Calculated properties

## Li4N6PbSnSr3 (No. 8)
DFT-r2SCAN results
avg. NN distance at the Pb site (4 neighbors): 2.224 angstrom